First-principles data

According to DFT-r2SCAN, Hf₄CN₃ (space group C2/m, monoclinic) has a unit cell volume (Z = 2) of 187.6 Å³ and a volume per atom of 11.73 Å³.